| Formula | Symmetry | Theory | Cell volume [Å³] | Number of formula units Z | Volume per atom [Å³] |
|---|---|---|---|---|---|
| AlCaFO$_4$Sr$_2$ | #69 | r²SCAN | 964.8 | 8 | 13.40 |